Computed values

[DFT (r2SCAN)] tetragonal Y₂MnIr₄Ge₃ [P-4m2]: magnetic moment = 0.0 μB per atom
[DFT (r2SCAN)] Sr2PdTiO6 [I4/m] (remark: has imaginary modes): most imaginary phonon frequency = -25 cm-1, highest phonon frequency = 814 cm-1